Simulation summary

Crystal	Symmetry	System	Method	Transition level ε(3+/2+) measured from the VBM [eV]	Transition level ε(3+/2+) measured down from the CBM [eV]	Transition level ε(0/-) measured from the VBM [eV]	Transition level ε(0/-) measured down from the CBM [eV]	Transition level ε(-/5-) measured from the VBM [eV]	Transition level ε(-/5-) measured down from the CBM [eV]
Li2TaNbO6	R3, No. 146	Ta vacancy (V_Ta)	DD-RSH-CAM	1.30	5.01	2.99	3.32	3.12	3.19